Computed values

Ba4Au2AsP [P2/m] by r2SCAN+rVV10 → unit-cell volume 291.1 Å³, number of atoms in the cell 8, volume per atom 36.39 Å³
Tl4Sn3Se5 [P-3m1] by r2SCAN+rVV10 → conventional cell volume (12 atoms) 348.6 Å³
In4AlAs5 [R3m] by r2SCANh → volume of the unit cell (hexagonal axes, 30 atoms) 812.7 Å³
Ca2Ir3ZnGa4 [P-4m2] by DFT-r2SCAN → unit-cell volume 181.7 Å³, number of formula units Z 1, volume per atom 18.17 Å³
CrNi31 [I4/mmm] by DFT-r2SCAN → cell volume V (Z = 2) 678.4 Å³, volume per atom 10.60 Å³
Pd2Ni3 [I4/mmm] by DFT-PBE → unit cell volume 127.6 Å³, number of atoms in the cell 10
CsCl-type YRh by DFT (LDA) → unit cell volume (Z = 1) 37.62 Å³
In3Ga4P6As [R3m] by DFT-r2SCAN → unit cell volume (hexagonal axes) 963.3 Å³, number of formula units Z 3
ZrTe5 [Cmcm] by PET-MAD-S 1.6+D3(BJ) (machine-learned potential) → unit cell volume 799.0 Å³, number of formula units Z 4
Rb2CuFeCl6 [Fm-3m] by r2SCAN+rVV10 → cell volume V (Z = 4) 932.8 Å³
Gd3AlO6 [Cmc21] by DFT-r2SCAN → volume of the conventional unit cell 545.2 Å³, number of atoms in the cell 40, volume per atom 13.63 Å³
Na4SiO4 [P-1] by DFT-r2SCAN → volume of the conventional unit cell (18 atoms) 227.2 Å³
HfZrSe4 [R-3m] by DFT-PBEsol → conventional cell volume (hexagonal axes, 18 atoms) 379.4 Å³
Zr2Ni5Ir [Pbam] by DFT-r2SCAN → volume of the conventional unit cell (16 atoms) 213.3 Å³, volume per atom 13.33 Å³
α-CsCl [Pm-3m] by DFT-PBEsol → cell volume V 67.38 Å³, number of formula units Z 1
Mo2Co [I4/mcm] by DFT-PBEsol → volume of the unit cell (12 atoms) 163.4 Å³
PdCd2 [I4/mcm] by SevenNet-0 (machine-learned potential) → cell volume (Z = 4) 243.4 Å³
Cu4GaAl3 [P4/mmm] by DFT-PBEsol → unit cell volume 105.1 Å³, number of formula units Z 1
TaSiSb [P4/nmm] by DFT-r2SCAN → unit cell volume 109.2 Å³, number of atoms in the cell 6
BaCaNb2O6 [P4/mmm] by MACE-MPA-0 (machine-learned potential) → cell volume (10 atoms) 137.1 Å³
Cu3In [Pm-3m] by PBE+SOC → cell volume (4 atoms) 57.75 Å³
Ti8C3N2 [C2/m] by DFT-r2SCAN → unit cell volume 312.8 Å³, number of formula units Z 2
CaAg2SnSe4 [I-4] by PET-MAD-S 1.6 (machine-learned potential) → conventional cell volume 473.3 Å³, number of atoms in the cell 16
Ni5PdBr12 [C2/m] by r2SCAN+U+rVV10 → cell volume V 862.6 Å³, number of atoms in the cell 36